First-principles data

low-pressure Mg3BN3 was studied in DFT-PBE, where its total magnetization equals 0.00 μB per formula unit.